Q: What does r²SCAN give for InCoLa2 in #123?
A: The E_form is -0.29 eV per atom.